Calculated properties

Si₄GeSn₃ (Amm2, No. 38) by DFT-HSE06 → conventional cell volume 407.7 Å³, number of formula units Z 2
Mg₃W₃Si₄O₁₀S₆F₂ (Cm, No. 8) by r²SCAN+rVV10 → unit-cell volume 776.2 Å³, number of atoms in the cell 56
Pd₂Cu₂H (Cmce, No. 64) by DFT-r2SCAN → unit cell volume (20 atoms) 222.0 Å³
Mg₂ZrTi (P4mm, No. 99) by PET-OMAD-S (machine-learned potential) → volume of the unit cell 82.97 Å³, number of atoms in the cell 4, volume per atom 20.74 Å³